Simulation summary

When triclinic BiMoO4 (P-1, triclinic) is calculated with DFT (r2SCAN), the ΔHf is -1.8 eV atom⁻¹. When monoclinic MgCd2STe2 (C2, monoclinic) is calculated with WC (remark: doubtful: it includes the strain energy of another functional's geometry), the ΔHf is -0.5 eV atom⁻¹. We ran hybrid DFT (HSE06) on cubic TaPdCu4 (F-43m, cubic) (remark: doubtful: it includes the strain energy of another functional's geometry) and found that its ΔHf is -0.1 eV atom⁻¹. We ran MACE-MPA-0 (machine-learned potential) on TaNi6Tl (P4/mmm) and found that its ΔHf is -0.1 eV atom⁻¹. We ran MACE-MPA-0 (machine-learned potential) on tetragonal HfNbCN (P4mm, tetragonal) and found that its ΔHf is -1.1 eV atom⁻¹. When triclinic Na2Mn3O7 (P-1, triclinic) is calculated with r2SCAN+U, the ΔHf is -2.0 eV atom⁻¹. We ran r2SCAN+U on orthorhombic Na2Fe2F7 (Imma, orthorhombic) and found that its ΔHf is -2.8 eV atom⁻¹. We ran DFT (r2SCAN) on cubic MgScIrSi (F-43m, cubic) and found that its ΔHf is -0.6 eV atom⁻¹. When orthorhombic HfNbRuCu (Pmmm, orthorhombic) is calculated with hybrid DFT (HSE06), the ΔHf is -0.3 eV atom⁻¹. When orthorhombic TaOF3 (Immm, orthorhombic) is calculated with r2SCAN+rVV10, the ΔHf is -3.3 eV atom⁻¹. When monoclinic K5UO5 (C2/m, monoclinic) is calculated with r2SCAN+U, the ΔHf is -2.2 eV atom⁻¹. When cubic Sr6TaO8 (Fm-3m, cubic) is calculated with DFT (LDA), the ΔHf is -3.3 eV atom⁻¹. We ran DFT (r2SCAN) on cubic Mg3HfNi8Ga4 (Pm-3m, cubic) and found that its ΔHf is -0.4 eV atom⁻¹. When Ca2MnRuO6 (P21/c) is calculated with r2SCAN+U, the ΔHf is -2.4 eV atom⁻¹. When TaPt2Ag (P4/mmm) is calculated with rev-vdW-DF2 (remark: doubtful: it includes the strain energy of another functional's geometry), the ΔHf is -0.4 eV atom⁻¹. When Hf4ZnIn2 (Cmmm) is calculated with DFT (r2SCAN), the ΔHf is -0.2 eV atom⁻¹. We ran DFT (r2SCAN) on monoclinic Sc6AsP2Sb3 (C2/m, monoclinic) and found that its ΔHf is -1.4 eV atom⁻¹. When tetragonal ordered WRu3Si1.5Ge0.5 (I4mm, tetragonal) is calculated with PET-OMat-S (machine-learned potential), the ΔHf is -0.4 eV atom⁻¹. We ran DFT (r2SCAN) on orthorhombic La2Ir5Ge4 (Fmmm, orthorhombic) and found that its ΔHf is -0.7 eV atom⁻¹. When monoclinic ordered Hg0.25Zn0.75Te0.75S0.25 (Cm, monoclinic) is calculated with WC, the ΔHf is -0.3 eV atom⁻¹. We ran r2SCAN+rVV10 on orthorhombic C2N2Te3 (Pnma, orthorhombic) and found that its ΔHf is 0.5 eV atom⁻¹. We ran AM05 on orthorhombic Ti5In (Amm2, orthorhombic) (remark: doubtful: it includes the strain energy of another functional's geometry) and found that its ΔHf is 0.0 eV atom⁻¹. When Gd2Co2Hg (Cmmm) is calculated with DFT (r2SCAN), the ΔHf is -0.3 eV atom⁻¹. When YAgSi (P63mc) is calculated with DFT (LDA), the ΔHf is -0.7 eV atom⁻¹. We ran AM05 on InAl2N2P (P3m1) (remark: doubtful: it includes the strain energy of another functional's geometry) and found that its ΔHf is -0.5 eV atom⁻¹. When tetragonal SrPtGeSi2 (I4mm, tetragonal) is calculated with DFT (r2SCAN), the ΔHf is -0.7 eV atom⁻¹. When tetragonal In2SiTe (I-42d, tetragonal) is calculated with r2SCANh, the ΔHf is -0.2 eV atom⁻¹. When monoclinic MgGaAlSe2Te2 (C2, monoclinic) is calculated with DFT (r2SCAN), the ΔHf is -0.8 eV atom⁻¹. When rhombohedral LiNiC2O6 (R-3, rhombohedral) is calculated with DFT-PBEsol, the ΔHf is -1.4 eV atom⁻¹. When SrPb3S4 (R-3m) is calculated with r2SCAN+rVV10, the ΔHf is -1.1 eV atom⁻¹. We ran DFT (r2SCAN) on orthorhombic Gd(SO4)F (Pnma, orthorhombic) and found that its ΔHf is -2.7 eV atom⁻¹. We ran DFT (r2SCAN) on hexagonal FeCo4Pt (P6/mmm, hexagonal) and found that its ΔHf is -0.1 eV atom⁻¹.